Calculated properties

germanium monosulfide (GeS) in Pmma; r2SCAN+rVV10; interband ε2 at 0.5 eV: 7.8; interband ε2 at 0.75 eV: 7.1; interband ε2 at 1 eV: 4.2; interband ε2 at 1.25 eV: 3.2; interband ε2 at 1.5 eV: 2.9; interband ε2 at 2 eV: 1.4
Al4Au4Sr in I4/m; r2SCAN; interband ε2 at 0.5 eV: 24; interband ε2 at 0.75 eV: 21; interband ε2 at 1 eV: 26; interband ε2 at 1.25 eV: 25; interband ε2 at 1.5 eV: 26; interband ε2 at 2 eV: 30
Rh4MgCa2Sb3 in P-4m2; r2SCAN; interband ε2 at 3 eV: 7.9; interband ε2 at 5 eV: 5.2
CuIr4Y2Si3 in P-4m2; r2SCAN; interband ε2 at 3 eV: 14; interband ε2 at 5 eV: 7.8